Computed values

Within DFT (PBE), NbZn2 in Fd-3m is found to have a unit cell volume of 363.4 Å³, a number of formula units Z of 8 and a volume per atom of 15.14 Å³.
Within DFT (r2SCAN), B2CaLi2O5 in P2_1/m is found to have a unit cell volume (20 atoms) of 220.8 Å³.